Simulation summary

Task: estimate the r²SCAN result for the (10-14) facet of Ag15Cd4O20 in R3c.
Answer: surface energy γ 0.86 J/m2

Q: What does r²SCAN give for the (1 0 1) facet of MnB4 in Pnnm (B-terminated, with B and Mn beneath)?
A: The mean in-plane tensile surface stress is 1.0 N/m.